Computed values

compound, symmetry, method, lowest direct QP gap from one-shot GW starting from HSE06 [eV], "smallest vertical gap relative to the band gap Eg, both from HSE06-based G₀W₀ [eV]"
Al4SnO7, "Pmn2_1, orthorhombic", G0W0@HSE06, 6.87, 0.44